Simulation summary

r2SCAN+rVV10 gives C5H4CaN2O5 (P2_1/c, #14) a unit-cell volume (68 atoms) of 646.7 Å³.
GFN1-xTB (tight binding) predicts that AlB3N3P (Imm2) has a unit-cell volume (16 atoms) of 178.0 Å³ and a volume per atom of 11.13 Å³.
rev-vdW-DF2 gives Ge2SiC (R-3m, #166) a unit-cell volume (hexagonal axes, 24 atoms) of 437.0 Å³ and a volume per atom of 18.21 Å³.
r2SCAN gives InSr4Ge3 (Pmm2, #25) a unit-cell volume (8 atoms) of 245.5 Å³.
PBEsol predicts that Sn4PdPtBa2 (Amm2, #38) has a unit-cell volume of 424.3 Å³, a number of formula units Z of 2 and a volume per atom of 26.52 Å³.
PBEsol gives FeCo2Pd5 (Cmmm) a unit-cell volume (16 atoms) of 213.6 Å³.
r2SCAN+rVV10 predicts that UO2(SeO3) (P21/m) has a unit-cell volume of 207.2 Å³ and a number of atoms in the cell of 14.
r2SCAN gives YLaC2 (Pmn2_1, #31) a unit-cell volume (8 atoms) of 167.9 Å³.
HSE06 gives Sr2BiSbV2O10 (P1, #1) a unit-cell volume of 258.2 Å³ and a number of formula units Z of 1.
MACE-MPA-0 (machine-learned potential) predicts that Pd5Ag3 (Cm, #8) has a unit-cell volume of 261.7 Å³ and a number of formula units Z of 2.
PET-OMAD-S (machine-learned potential) gives Zn5Cd3S4Se4 (P3m1, #156) a unit-cell volume of 364.5 Å³, a number of formula units Z of 1 and a volume per atom of 22.78 Å³.
SevenNet-l3i5 (machine-learned potential) predicts that nickelous oxide (R-3m, #166) has a unit-cell volume (hexagonal axes, 6 atoms) of 56.50 Å³.